{"compound": "CaAg4F6", "space_group": "P1", "system": "hole carriers", "method": "r2SCAN+SOC", "remark": "The undoped crystal's own electrons and holes change the coefficient by 10 μV/K or more up to 10¹⁸ per cm³ at 600 K and up to 10¹⁹ at 900 K, and the second set's often at heavier doping and lower temperature too. Those values, of which some even have their sign reversed, hang on the gap, and on giving electrons and holes the same relaxation time. r2SCAN usually makes a gap too narrow. HSE06 gives these bands a gap of 2.35 eV; The holes are so heavy that they may hop rather than move in bands, which the calculation assumes", "600 K Seebeck coefficient when doped to 1e+18 carriers per cubic centimeter [μV/K]": 811, "600 K Seebeck coefficient when doped to 1e+19 carriers per cubic centimeter [μV/K]": 625, "600 K Seebeck coefficient when doped to 1e+20 carriers per cubic centimeter [μV/K]": 427, "600 K Seebeck coefficient when doped to 1e+21 carriers per cubic centimeter [μV/K]": 226}
{"compound": "potassium zirconate", "space_group": "Pnma", "system": "electron transport", "method": "HSE06+SOC", "600 K Seebeck coefficient when doped to 1e+18 carriers per cubic centimeter [μV/K]": -502, "600 K Seebeck coefficient when doped to 1e+19 carriers per cubic centimeter [μV/K]": -306, "600 K Seebeck coefficient when doped to 1e+20 carriers per cubic centimeter [μV/K]": -132}
{"compound": "lithium yttrium molybdate", "space_group": "P-1", "system": "hole carriers", "method": "HSE06+SOC", "remark": "The holes are so heavy that they may hop rather than move in bands, which the calculation assumes", "600 K Seebeck coefficient when doped to 1e+18 carriers per cubic centimeter [μV/K]": 811, "600 K Seebeck coefficient when doped to 1e+19 carriers per cubic centimeter [μV/K]": 613, "600 K Seebeck coefficient when doped to 1e+20 carriers per cubic centimeter [μV/K]": 414, "600 K Seebeck coefficient when doped to 1e+21 carriers per cubic centimeter [μV/K]": 215}
{"compound": "thallium(I) periodate", "space_group": "I4_1/a", "system": "electron transport", "method": "r2SCAN+SOC", "600 K Seebeck coefficient when doped to 1e+18 carriers per cubic centimeter [μV/K]": -674, "600 K Seebeck coefficient when doped to 1e+19 carriers per cubic centimeter [μV/K]": -476, "600 K Seebeck coefficient when doped to 1e+20 carriers per cubic centimeter [μV/K]": -281, "600 K Seebeck coefficient when doped to 1e+21 carriers per cubic centimeter [μV/K]": -108}
{"compound": "gold(I) fluoride", "space_group": "P2_1/m", "system": "electron transport", "method": "r2SCAN+SOC", "remark": "The undoped crystal's own electrons and holes change the coefficient by 10 μV/K or more up to 10²⁰ per cm³ at 300 K, up to 10²¹ at 600 K and up to 10²¹ at 900 K, and the second set's often at heavier doping and lower temperature too. Those values, of which some even have their sign reversed, hang on the overlap, and on giving electrons and holes the same relaxation time. r2SCAN can close a real gap. HSE06 gives these bands a gap of 0.23 eV", "600 K Seebeck coefficient when doped to 1e+18 carriers per cubic centimeter [μV/K]": 15, "600 K Seebeck coefficient when doped to 1e+19 carriers per cubic centimeter [μV/K]": 13, "600 K Seebeck coefficient when doped to 1e+20 carriers per cubic centimeter [μV/K]": -10, "600 K Seebeck coefficient when doped to 1e+21 carriers per cubic centimeter [μV/K]": -98}
{"compound": "β-strontium orthosilicate", "system": "hole carriers", "method": "HSE06+SOC", "600 K Seebeck coefficient when doped to 1e+18 carriers per cubic centimeter [μV/K]": 785, "600 K Seebeck coefficient when doped to 1e+19 carriers per cubic centimeter [μV/K]": 587, "600 K Seebeck coefficient when doped to 1e+20 carriers per cubic centimeter [μV/K]": 389, "600 K Seebeck coefficient when doped to 1e+21 carriers per cubic centimeter [μV/K]": 197}
{"compound": "strontium thioaluminate", "space_group": "Fddd", "system": "hole carriers", "method": "HSE06+SOC", "600 K Seebeck coefficient when doped to 1e+18 carriers per cubic centimeter [μV/K]": 690, "600 K Seebeck coefficient when doped to 1e+19 carriers per cubic centimeter [μV/K]": 492, "600 K Seebeck coefficient when doped to 1e+20 carriers per cubic centimeter [μV/K]": 295, "600 K Seebeck coefficient when doped to 1e+21 carriers per cubic centimeter [μV/K]": 104}
{"compound": "rubidium tetrafluoroaluminate", "space_group": "P4/mmm", "system": "electron transport", "method": "r2SCAN+SOC", "600 K Seebeck coefficient when doped to 1e+18 carriers per cubic centimeter [μV/K]": -496, "600 K Seebeck coefficient when doped to 1e+19 carriers per cubic centimeter [μV/K]": -300, "600 K Seebeck coefficient when doped to 1e+20 carriers per cubic centimeter [μV/K]": -126}
{"compound": "MgSiF6", "space_group": "R-3", "system": "electrons", "method": "HSE06+SOC", "600 K Seebeck coefficient when doped to 1e+18 carriers per cubic centimeter [μV/K]": -508, "600 K Seebeck coefficient when doped to 1e+19 carriers per cubic centimeter [μV/K]": -312, "600 K Seebeck coefficient when doped to 1e+20 carriers per cubic centimeter [μV/K]": -134}
{"compound": "Cs(NH3)NH2", "space_group": "Pnma", "system": "hole carriers", "method": "r2SCAN+SOC", "remark": "The holes are so heavy that they may hop rather than move in bands, which the calculation assumes", "600 K Seebeck coefficient when doped to 1e+18 carriers per cubic centimeter [μV/K]": 824, "600 K Seebeck coefficient when doped to 1e+19 carriers per cubic centimeter [μV/K]": 625, "600 K Seebeck coefficient when doped to 1e+20 carriers per cubic centimeter [μV/K]": 427, "600 K Seebeck coefficient when doped to 1e+21 carriers per cubic centimeter [μV/K]": 226}
{"compound": "STO", "space_group": "P4mm", "system": "hole carriers", "method": "r2SCAN+SOC", "600 K Seebeck coefficient when doped to 1e+18 carriers per cubic centimeter [μV/K]": 790, "600 K Seebeck coefficient when doped to 1e+19 carriers per cubic centimeter [μV/K]": 592, "600 K Seebeck coefficient when doped to 1e+20 carriers per cubic centimeter [μV/K]": 396, "600 K Seebeck coefficient when doped to 1e+21 carriers per cubic centimeter [μV/K]": 208}
{"compound": "SnP4", "space_group": "P2_1/c", "system": "electron transport", "method": "r2SCAN+SOC", "remark": "The undoped crystal's own electrons and holes change the coefficient by 10 μV/K or more up to 10²¹ per cm³ at 300 K, up to 10²¹ at 600 K and up to 10²¹ at 900 K, and the second set's often at heavier doping and lower temperature too. Those values hang on the overlap, and on giving electrons and holes the same relaxation time. r2SCAN can close a real gap. HSE06 gives these bands no gap", "600 K Seebeck coefficient when doped to 1e+18 carriers per cubic centimeter [μV/K]": -20, "600 K Seebeck coefficient when doped to 1e+19 carriers per cubic centimeter [μV/K]": -21, "600 K Seebeck coefficient when doped to 1e+20 carriers per cubic centimeter [μV/K]": -29, "600 K Seebeck coefficient when doped to 1e+21 carriers per cubic centimeter [μV/K]": -63}